According to DFT-PBEsol, tetragonal ordered Hf0.25Zr0.75N (space group P4/mmm) has a heat of formation of -1.92 eV/atom.
According to DFT-r2SCAN, B2 VRu (space group Pm-3m) has a vibrational contribution to the free energy at 50 K of 31 meV per atom, a vibrational contribution to the free energy at 100 K of 28 meV per atom, a vibrational contribution to the free energy at 200 K of 10 meV per atom, a vibrational contribution to the free energy at 298 K of -19 meV per atom, a vibrational contribution to the free energy at 600 K of -151 meV per atom and a vibrational contribution to the free energy at 1000 K of -385 meV per atom.
According to r²SCAN+SOC, orthorhombic Cu2GeS3 (space group Imm2) (-1.5% [010] uniaxial strain) has an atomic volume of 18.2 Å³ per atom.
According to r²SCAN+rVV10, tetragonal Mg2SiSe4 (space group I-42m) (remark: without LO-TO splitting) has a top zone-centre optical mode of 436 1/cm.
At the DFT-r2SCAN level, orthorhombic tantalum vanadium boride Ta3V3B4 (space group Amm2) shows a reflectivity (450 nm) of 49 %, a reflectivity (550 nm) of 52 %, a reflectivity (633 nm) of 54 % and a reflectivity (650 nm) of 54 %.
According to DFT-r2SCAN, the (001) facet of orthorhombic lithium strontium niobium nitride Li3Sr2NbN4 (space group Pnnm) (top layer 2 Li (out of Li2SrN2), then SrN2 (out of Li2SrN2) and Li2Sr2Nb2N4, from the bulk band edges) has a VBM depth below vacuum of 2.96 eV.
At the r²SCAN+rVV10 level, tetragonal ordered CdTe0.5Se0.25S0.25 (space group I-42m) shows a m* of holes parallel to the (001) plane of 0.51 m_e and a hole eff. mass (c direction) of 0.80 m_e.
According to DFT-r2SCAN, the (0001) facet of rhombohedral LiSbF6 (space group R-3) (top layer half a layer of Li, then 3 F, from the bulk band edges) has a VBM depth below vacuum of 9.88 eV.
According to r²SCAN+rVV10 with HSE06 band edges, Pnma SrNbO3(100) on Pnma GdScO3(001) (remark: this method failed a lab check: a barrier's change between two metals on one substrate; 4f levels left out) has an electron injection barrier of 2.30 eV and a hole injection barrier of 3.99 eV.
At the MACE-MPA-0 (machine-learned potential) level, Zr5Zn (space group P-62m) (+1.5% shear strain between [1-100] and [11-20]) shows a lowest optical-branch frequency at the BZ center (negative for an imaginary mode) of 68.57 1/cm.
At the HSE06 + spin-orbit coupling level, negative charge carriers (e⁻) in orthorhombic lanthanum tin sulfide La2SnS5 (space group Pbam) shows a largest ratio of power factor to scattering time at 900 K with a thermopower of at least 100 μV/K in magnitude of 11 ×10¹⁰ W/(m K² s).
According to r²SCAN+rVV10, Fr2TlYBr6 (space group Fm-3m) has an atomic volume of 40.9 Å³ per atom.
According to DFT-HSE06, hole transport in hexagonal samarium palladium arsenide SmPdAs (space group P63mc) has a max. power factor/τ (T = 300 K) of 2.7 ×10¹⁰ W/(m K² s), a max. power factor/τ (T = 600 K) of 6.7 ×10¹⁰ W/(m K² s) and a max. power factor/τ (T = 900 K) of 11 ×10¹⁰ W/(m K² s).
At the r²SCAN+U level, orthorhombic LaNiB3O7 (space group Cmme) shows an elastic constant C44 of 115 GPa, an elastic constant C55 of 98.1 GPa and an elastic constant C66 of 125 GPa.
According to DFT-r2SCAN, tetragonal Sr2Pt3AuZn4 intermetallic (space group P-4m2) has a DOS at EF with SOC of 0.36 per eV per atom.
At the DFT-r2SCAN level, Zn-site Ga (site 3 of 3) in monoclinic ordered Hg0.4Zn0.6S (space group Cm) (1 out of 9) shows a substitutional energy of 1.13 eV.